{"compound": "rock-salt MgS", "space_group": "Fm-3m", "method": "r2SCAN, at 300 K with vibrations", "unit cell volume [Å³]": 143.4, "number of formula units Z": 4, "volume per atom [Å³]": 17.92}
{"compound": "Sc2H2IBr3", "space_group": "P3m1", "method": "BEEF-vdW", "cell volume V [Å³]": 177.5, "number of formula units Z": 1}